Calculated properties

Q: What does r²SCAN+D3(BJ) give for monoclinic CdCa2IBr5 [Cm] (+2.4% uniaxial strain along [010])?
A: The lowest optical-branch frequency at the BZ center (negative for an imaginary mode) is 31.76 cm^-1.

Q: What does r²SCAN + SOC give for electron transport in monazite-type LaAsO4 [P21/c]?
A: The absolute Seebeck coefficient S(T = 600 K) at doping level N = 1e+18 cm⁻³ is -525 μV/K, the absolute Seebeck coefficient S(T = 600 K) at doping level N = 1e+19 cm⁻³ is -330 μV/K, the absolute Seebeck coefficient S(T = 600 K) at doping level N = 1e+20 cm⁻³ is -154 μV/K and the absolute Seebeck coefficient S(T = 600 K) at doping level N = 1e+21 cm⁻³ is -41 μV/K.